MgHg6Se5Te2 (R3m); HSE06; unit cell volume (hexagonal axes) 1293 Å³; number of formula units Z 3
Co2Ti3Zr (Cmcm); r2SCAN; unit cell volume 375.4 Å³; number of atoms in the cell 24; volume per atom 15.64 Å³
LuZn12 (I4/mmm); r2SCAN; unit cell volume (Z = 2) 386.9 Å³; volume per atom 14.88 Å³
rock-salt SrTe (Fm-3m); BLYP; unit cell volume (Z = 4) 319.2 Å³
Be2HCl3 (Cmcm); r2SCAN+rVV10; unit cell volume (Z = 4) 499.4 Å³
SnSi2O6 (C2); PBEsol; unit cell volume 255.9 Å³; number of atoms in the cell 18
RhRbSe2 (R-3m); PBEsol; unit cell volume (hexagonal axes, 12 atoms) 280.5 Å³
TlFr3O2 (P21/m); r2SCAN+rVV10; unit cell volume 397.7 Å³; number of atoms in the cell 12; volume per atom 33.14 Å³